Computed values

Compound	Symmetry	Case	Method	Result
Pb4S2SeTe	R-3m	(10-10) surface, 3.7 Å film	HSE12	surface electron affinity 3.55 eV
barium strontium oxide (BaSr5O6)	C2/m	(131)-oriented surface, outermost layer BaSr5O6, subsurface BaSr5O6, from the bulk band edges	r²SCAN	surface electron affinity 0.35 eV
KSrCrO4	Pnma	-	r²SCAN+U	nearest neighbours (Cr–O) 1.68 Å; nearest neighbours (Sr–O) 2.54 Å; nearest neighbours (K–O) 2.58 Å
RbSeH·H2O	Cmc21	-	r²SCAN+rVV10	mean Bader charge (Rb) 0.86 e; mean Bader charge (O) -1.28 e; mean Bader charge (H) 0.33 e; mean Bader charge (Se) -0.57 e
Sr2Zn4AlGaGe2	Amm2	-	HSE	volume 20.6 Å³ per atom
Ca2HfTiO6	P21/c	-	r²SCAN	energy of formation -3.54 eV per atom
Au2Ga13 intermetallic	P-1	-	r²SCAN	plasma frequency 5.92 eV; rms Fermi velocity 8.46 ×10⁵ m/s; resistivity times mean free path 12.7 ×10⁻¹⁶ Ω m²; lowest plasma frequency 4.94 eV; highest plasma frequency 6.65 eV; resistivity times mean free path along best axis 10.5 ×10⁻¹⁶ Ω m²
sodium cerium sulfide (Na5CeS4)	Immm	-	r²SCAN+rVV10 shifted to the HSE06 gap	refractive index at 589 nm (along a) 1.89; refractive index at 589 nm (along b) 1.85; refractive index at 589 nm (along c) 1.87